Simulation summary

Within r2SCAN, Sr3Cu2Fe2O5Se2 [I4/mmm] is found to have a unit-cell volume (28 atoms) of 422.0 Å³.
Within PBEsol, YbPo [Fm-3m] is found to have a cell volume (8 atoms) of 256.5 Å³.
Hg2P2Se6 [C2/c] was studied in r2SCAN+D4, where its cell volume equals 1032 Å³ and its number of formula units Z equals 4.
Within MACE-MPA-0 (machine-learned potential), MgCd3O4 [P-43m] is found to have a unit cell volume of 125.2 Å³ and a number of formula units Z of 1.
Within MACE-MPA-0 (machine-learned potential), Fe4Pt4Ni [I4/mmm] is found to have a cell volume of 248.2 Å³, a number of atoms in the cell of 18 and a volume per atom of 13.79 Å³.
SnBe4SSe4 [Imm2] was studied in PBEsol, where its volume of the unit cell (Z = 2) equals 382.8 Å³.
tantalum phosphide (TaP) [P-6m2] was studied in r2SCAN, where its conventional cell volume (Z = 1) equals 31.54 Å³.
Within HSE06, CsRbZn2P2 [P-3m1] is found to have a unit cell volume of 165.9 Å³ and a number of formula units Z of 1.
Within MACE-MPA-0 (machine-learned potential), LiScS2 [R-3m] is found to have a volume of the unit cell (hexagonal axes) of 215.3 Å³ and a number of formula units Z of 3.
ZrSi5N8 [Pm] was studied in MACE-MPA-0 (machine-learned potential), where its unit cell volume equals 162.6 Å³, its number of atoms in the cell equals 14 and its volume per atom equals 11.61 Å³.
Cs2LiInCl6 [R-3m] was studied in r2SCAN+rVV10, where its unit cell volume (hexagonal axes, Z = 6) equals 1637 Å³.
Rh2CoNiAl4 [P4/mmm] was studied in PBEsol, where its unit cell volume equals 98.80 Å³, its number of atoms in the cell equals 8 and its volume per atom equals 12.35 Å³.
Within r2SCAN, WRu5 [P-62m] is found to have a volume of the conventional unit cell (Z = 1) of 83.22 Å³.
Within HSE06, ScMo5 [C2/m] is found to have a volume of the conventional unit cell of 192.7 Å³ and a number of atoms in the cell of 12.
VNi2 [Cmcm] was studied in MACE-MPA-0 (machine-learned potential), where its volume of the unit cell equals 139.2 Å³, its number of formula units Z equals 4 and its volume per atom equals 11.60 Å³.
Within SevenNet-l3i5 (machine-learned potential), Cd4ZnO5 [R-3m] is found to have a unit cell volume (hexagonal axes) of 389.0 Å³ and a number of atoms in the cell of 30.
Cu2PtGa [P4/mmm] was studied in r2SCAN, where its cell volume (Z = 1) equals 52.56 Å³.
KTe3 [C2/m] was studied in PBEsol, where its volume of the conventional unit cell (Z = 4) equals 628.5 Å³.
Within PBEsol, CsSnO6I [P312] is found to have a unit cell volume (9 atoms) of 165.0 Å³.
Within r2SCAN, TiMn [Pm-3m] is found to have a cell volume V of 27.78 Å³, a number of formula units Z of 1 and a volume per atom of 13.89 Å³.
Pb2SSe [P21/m] was studied in MACE-MPA-0 (machine-learned potential), where its unit-cell volume equals 459.9 Å³, its number of formula units Z equals 4 and its volume per atom equals 28.75 Å³.
tungsten triselenide (WSe3) [Pm-3m] was studied in GFN1-xTB (tight binding), where its unit cell volume equals 117.8 Å³ and its number of atoms in the cell equals 4.
Within r2SCAN+U, Li2MnGe3O8 [R-3m] is found to have a conventional cell volume (hexagonal axes) of 436.0 Å³, a number of formula units Z of 3 and a volume per atom of 10.38 Å³.
FeSb2 [Pnnm] was studied in PBEsol, where its cell volume (6 atoms) equals 116.0 Å³.